First-principles data

We ran r2SCAN + spin-orbit coupling on p-type conduction in AlGa<sub>2</sub>La<sub>3</sub>O<sub>9</sub> (P-3m1) and found that its maximum power factor per unit relaxation time (PF/τ) at 300 K is 49 ×10¹⁰ W/(m K² s), its maximum power factor per unit relaxation time (PF/τ) at 600 K is 82 ×10¹⁰ W/(m K² s) and its maximum power factor per unit relaxation time (PF/τ) at 900 K is 98 ×10¹⁰ W/(m K² s).
We ran r²SCAN on AgScS<sub>2</sub>O<sub>8</sub> (C2/m) and found that its elastic stiffness C46 is 11.2 GPa.